Computed values

Formula	Symmetry	System	Method	Remark	Result
C4H6FKN2O6S	P-1	CB electrons	r²SCAN + SOC	The electrons are so heavy that they may hop rather than move in bands, which the calculation assumes	Seebeck coefficient at room temperature and a carrier concentration of 1e+18 cm⁻³ -735 μV/K; Seebeck coefficient at room temperature and a carrier concentration of 1e+19 cm⁻³ -537 μV/K; Seebeck coefficient at room temperature and a carrier concentration of 1e+20 cm⁻³ -338 μV/K; Seebeck coefficient at room temperature and a carrier concentration of 1e+21 cm⁻³ -131 μV/K
L12 AlPt3(100) surface	-	terminated by PtAl over 2 Pt	DFT (r2SCAN)	-	electron work function 5.00 eV
O7ScSi2Y	C2	-	DFT (r2SCAN)	signs depend on the cell's orientation	linear electro-optic coefficient r12 0.08 pm/V; linear electro-optic coefficient r22 -0.07 pm/V
LiO2RbZn	I-4m2	-	DFT (r2SCAN)	-	bulk/shear modulus ratio 2.12; longitudinal wave speed cL 4.51 km/s; shear wave velocity 2.42 km/s; Debye-averaged speed of sound 2.71 km/s; Debye characteristic temperature 334 K; glass limit of κ_lat 0.90 W/mK
CeRb3Se6U2	C2/m	-	r²SCAN+rVV10	-	net magnetization 0.58 μB/atom
Nb2Ru3Zn	Cmmm	-	DFT (r2SCAN)	-	average Bader volume of Nb 12.5 Å^3; average Bader volume of Ru 17.7 Å^3; average Bader volume of Zn 11.7 Å^3
Co3MnZn2	Cmmm	-	DFT (r2SCAN)	-	volume 11.9 Å3/atom
As2Ba6PTe	P21/c	-	r²SCAN+rVV10	-	volume 41.7 Å3/atom